1. CaPt3O6 (space group Cmmm): DFT (r2SCAN) elastic constant C44 43.4 GPa, elastic constant C55 50.7 GPa, elastic constant C66 107 GPa
2. Ru2SiO7 (space group P21): r²SCAN+rVV10 density ρ 4.75 g/cm3, ΔE vs. competing phases 69 meV/atom, cohesion energy 5.41 eV/atom